Calculated properties

monoclinic YSb3O9 [P2_1/m, monoclinic] by DFT (r2SCAN) → isochoric heat capacity (50 K) 26 J/(mol K), isochoric heat capacity (100 K) 87 J/(mol K), isochoric heat capacity (200 K) 183 J/(mol K), isochoric heat capacity (298 K) 238 J/(mol K), isochoric heat capacity (600 K) 296 J/(mol K), isochoric heat capacity (1000 K) 313 J/(mol K)
monoclinic Zr2TeS3 [C2/m, monoclinic] by r2SCAN+rVV10 → isochoric heat capacity (50 K) 37.8 J/(mol K), isochoric heat capacity (100 K) 84.0 J/(mol K), isochoric heat capacity (200 K) 125.4 J/(mol K), isochoric heat capacity (298 K) 138.0 J/(mol K), isochoric heat capacity (600 K) 146.4 J/(mol K), isochoric heat capacity (1000 K) 148.8 J/(mol K)
La2NiScS5 [Cmc21] by DFT (r2SCAN) → energy above hull 41 meV/atom, cohesive energy 5.53 eV/atom, states at Fermi level 0.12 per eV per atom, unenhanced Sommerfeld coefficient 2.52 mJ/(mol K²), density 4.78 g/cm³
tetragonal Zn5Cu4Ir [P4/mmm, tetragonal] by DFT (r2SCAN) → energy above hull 37 meV/atom, cohesive energy 3.14 eV/atom, states at Fermi level 0.25 per eV per atom, unenhanced Sommerfeld coefficient 5.9 mJ/(mol K²), density 10.13 g/cm³, formation energy with spin-orbit coupling -0.133 eV/atom